HfZrRu₂ [Fm3̄m] by r²SCAN => ħω_p 4.06 eV, square root of the mean-square Fermi velocity 7.32 ×10⁵ m/s, ρλ 22.7 ×10⁻¹⁶ Ω m²
CaCuSb [P6̄m2] by r²SCAN => ħω_p 1.33 eV, square root of the mean-square Fermi velocity 3.08 ×10⁵ m/s, ρλ 118 ×10⁻¹⁶ Ω m², smallest principal plasma frequency 0.73 eV, ħω_p (max) 1.54 eV, best-axis ρλ 96.4 ×10⁻¹⁶ Ω m²
Y5Rh2Sn [I4/mcm] by r²SCAN => ħω_p 2.29 eV, square root of the mean-square Fermi velocity 2.35 ×10⁵ m/s, ρλ 24.0 ×10⁻¹⁶ Ω m², smallest principal plasma frequency 2.22 eV, ħω_p (max) 2.43 eV, best-axis ρλ 21.2 ×10⁻¹⁶ Ω m²
Sr2AuSb2 [C2/m] by r2SCAN+rVV10 => ħω_p 1.25 eV, square root of the mean-square Fermi velocity 5.36 ×10⁵ m/s, ρλ 186 ×10⁻¹⁶ Ω m², smallest principal plasma frequency 0.62 eV, ħω_p (max) 1.67 eV, best-axis ρλ 114 ×10⁻¹⁶ Ω m²
Ni5CuZn6 [Cmmm] by r²SCAN => ħω_p 6.02 eV, square root of the mean-square Fermi velocity 5.79 ×10⁵ m/s, ρλ 8.67 ×10⁻¹⁶ Ω m², smallest principal plasma frequency 5.07 eV, ħω_p (max) 6.59 eV, best-axis ρλ 7.31 ×10⁻¹⁶ Ω m²
Mg₃Cr₃O₈ [R3̄m] by r2SCAN+U => ħω_p 0.56 eV, square root of the mean-square Fermi velocity 1.10 ×10⁵ m/s, ρλ 193 ×10⁻¹⁶ Ω m², smallest principal plasma frequency 0.53 eV, ħω_p (max) 0.60 eV, best-axis ρλ 155 ×10⁻¹⁶ Ω m²
Ba₃Lu₂TcO₉ [P3̄m1] by r²SCAN => ħω_p 0.26 eV, square root of the mean-square Fermi velocity 0.72 ×10⁵ m/s, ρλ 573 ×10⁻¹⁶ Ω m², smallest principal plasma frequency 0.19 eV, ħω_p (max) 0.29 eV, best-axis ρλ 473 ×10⁻¹⁶ Ω m²
Cs₂Cu₂PuO₆ [C2/m] by r2SCAN+U => ħω_p 0.41 eV, square root of the mean-square Fermi velocity 1.82 ×10⁵ m/s, ρλ 575 ×10⁻¹⁶ Ω m², smallest principal plasma frequency 0.04 eV, ħω_p (max) 0.55 eV, best-axis ρλ 339 ×10⁻¹⁶ Ω m²